Computed values

| crystal | symmetry | case | method | remark | result |
|---|---|---|---|---|---|
| ScNiP | Pnma | species: Al, start: crystal | DFT-r2SCAN | - | energy given off on taking up solid Al 0.90 eV per Al atom; mass that the first step takes up as Al 20.0 % |
| Y2Fe2C3 | C2/m | - | DFT-r2SCAN | the crystal is unstable | energy given off on taking up solid Al 2.63 eV per Al atom |